DFT results

1. Zn2AsO5H in P-1, No. 2: r2SCAN root mean square displacement (RMSD) of Zn along the crystallographic a axis at 298 K 0.092 Å, RMS atomic displacement (Zn, b axis, 298 K) 0.091 Å, square root of the c-axis mean-square displacement (MSD) of Zn at 298 K 0.110 Å, root mean square displacement (RMSD) of H along the crystallographic a axis at 298 K 0.171 Å, RMS atomic displacement (H, b axis, 298 K) 0.174 Å, square root of the c-axis mean-square displacement (MSD) of H at 298 K 0.131 Å
2. CsRbCa2Bi2 in P4mm: r2SCAN+rVV10 square root of the c-axis mean-square displacement (MSD) of Bi at 298 K 0.139 Å, square root of the mean-square displacement (MSD) of Bi along an axis normal to c at 298 K 0.127 Å
3. silver zinc phosphate (AgZnPO4) in P21/c, No. 14: r2SCAN root mean square displacement (RMSD) of Ag along the crystallographic a axis at 298 K 0.149 Å, RMS atomic displacement (Ag, b axis, 298 K) 0.144 Å, square root of the c-axis mean-square displacement (MSD) of Ag at 298 K 0.137 Å, root mean square displacement (RMSD) of Zn along the crystallographic a axis at 298 K 0.109 Å, RMS atomic displacement (Zn, b axis, 298 K) 0.101 Å, square root of the c-axis mean-square displacement (MSD) of Zn at 298 K 0.102 Å
4. orthorhombic europous iodide in Pbca, No. 61: r2SCAN+rVV10 root mean square displacement (RMSD) of Eu along the crystallographic a axis at 298 K 0.140 Å, RMS atomic displacement (Eu, b axis, 298 K) 0.142 Å, square root of the c-axis mean-square displacement (MSD) of Eu at 298 K 0.126 Å, root mean square displacement (RMSD) of I along the crystallographic a axis at 298 K 0.150 Å, RMS atomic displacement (I, b axis, 298 K) 0.150 Å, square root of the c-axis mean-square displacement (MSD) of I at 298 K 0.138 Å
5. GaSrH5 in Pnma, No. 62: r2SCAN root mean square displacement (RMSD) of H along the crystallographic a axis at 298 K 0.189 Å, RMS atomic displacement (H, b axis, 298 K) 0.202 Å, square root of the c-axis mean-square displacement (MSD) of H at 298 K 0.205 Å
6. zinc titanium nitride (ZnTiN2) in I-42d, No. 122: r2SCAN square root of the c-axis mean-square displacement (MSD) of Zn at 298 K 0.083 Å, square root of the mean-square displacement (MSD) of Zn along an axis normal to c at 298 K 0.078 Å, square root of the c-axis mean-square displacement (MSD) of Ti at 298 K 0.065 Å, square root of the mean-square displacement (MSD) of Ti along an axis normal to c at 298 K 0.064 Å, square root of the c-axis mean-square displacement (MSD) of N at 298 K 0.078 Å, square root of the mean-square displacement (MSD) of N along an axis normal to c at 298 K 0.073 Å
7. CoZnGeO4 in P4122, No. 91: r2SCAN+U square root of the c-axis mean-square displacement (MSD) of O at 298 K 0.070 Å, square root of the mean-square displacement (MSD) of O along an axis normal to c at 298 K 0.068 Å
8. PbMn2SnO8 in Cmmm: r2SCAN+U root mean square displacement (RMSD) of Pb along the crystallographic a axis at 298 K 0.071 Å, RMS atomic displacement (Pb, b axis, 298 K) 0.060 Å, square root of the c-axis mean-square displacement (MSD) of Pb at 298 K 0.047 Å, root mean square displacement (RMSD) of Mn along the crystallographic a axis at 298 K 0.054 Å, RMS atomic displacement (Mn, b axis, 298 K) 0.056 Å, square root of the c-axis mean-square displacement (MSD) of Mn at 298 K 0.055 Å